Computed values

compound & symmetry & case & theory & remark & D(E) averaged from about 0.2 eV below to about 0.2 eV above E_F [states/eV per atom] \\
\hline
Zr2Rh2Ag & P4/mbm & (100) surface, 11.2 Å film & HSE06 hybrid DFT & doubtful & 0.645 \\
WFe3Si2 & P4/mmm & - & WC & - & 0.545 \\
SrMgAg2Au3 & C2, No. 5 & - & N12 & - & 0.339 \\
W2NbS4Te2 & P3m1, No. 156 & - & r²SCAN+D3(BJ) & - & 0.381 \\